DFT results

compound, space group, functional, result
Al4MgPt, No. 63, r²SCAN, interband ε2 (0.5 eV) 97; interband ε2 (0.75 eV) 56; interband ε2 (1 eV) 45; interband ε2 (1.25 eV) 32; interband ε2 (1.5 eV) 29; interband ε2 (2 eV) 28
BaO(100) [Fm-3m] grown on CaP(10-10) [P-62m], -, r²SCAN+rVV10, work of separation 0.900 J/m²; shortest distance across 2.27 Å; interface dipole -2.06 eV